First-principles data

At the r2SCAN+U level, BaNiTeO6 (P312) shows a volume of the conventional unit cell (Z = 1) of 129.0 Å³.

At the DFT-PBE level, T′-La2PdO4 (I4/mmm) shows a unit cell volume of 211.7 Å³, a number of formula units Z of 2 and a volume per atom of 15.12 Å³.

According to DFT-r2SCAN, WSiO5 (Pna21) has a unit cell volume of 401.0 Å³ and a number of formula units Z of 4.

At the DFT-r2SCAN level, Ti2Sb (P63/mmc) shows a conventional cell volume (6 atoms) of 108.9 Å³.